| Crystal | Case | Theory | E$_{vac}$ − E$_{F}$ [eV] |
|---|---|---|---|
| Sr$_{4}$In$_{2}$Ga | (10$\bar{1}$1)-oriented film, around 14 Å in thickness, indices relative to the ordered structure's axes, outermost Sr exchanged for La | HSE06 hybrid DFT | 2.95 |